DFT results

Formula & Symmetry & Method & Result \\
\hline
tetragonal Sc1 Te1 Zr1 & P4/nmm & r2SCAN & conventional cell volume 136.9 Å³; number of formula units Z 2 \\
monoclinic Ag2 Cu1 P1 Se4 & C2 & PBEsol & unit cell volume (16 atoms) 362.5 Å³ \\
trigonal H6 Na1 Rb2 Rh1 & P-3m1 & rev-vdW-DF2 & cell volume 175.3 Å³; number of atoms in the cell 10 \\
orthorhombic Mo1 Ni1 Pt1 V1 & Pmmm & TM & conventional cell volume (4 atoms) 53.54 Å³; volume per atom 13.38 Å³ \\
trigonal Bi2 Ca3 & P-3m1 & PBEsol+U & conventional cell volume (Z = 1) 169.5 Å³ \\
tetragonal Ir1 P1 Sr1 & I4$_{1}$md & r2SCAN & unit cell volume 250.1 Å³; number of atoms in the cell 12 \\
MoCu & R-3m & PBE & volume of the unit cell (hexagonal axes, 6 atoms) 85.66 Å³ \\
hexagonal Cr1 N1 & P6$_{3}$/mmc & PET-OMAD-S (machine-learned potential) & unit cell volume (4 atoms) 31.15 Å³ \\